{"compound": "a-Ga₁₆Ge₁₈Te₆₆", "method": "r2SCAN with HSE06's shift", "remark": "a learned potential made the glass", "refractive index at 1550 nm": 3.970}